Simulation summary

HSE06 + spin-orbit coupling run on ZrSe5 (Cmcm, #63) finished: S (undoped, 300 K) = -15 uV/K, S (undoped, 600 K) = -14 uV/K, S (undoped, 900 K) = -22 uV/K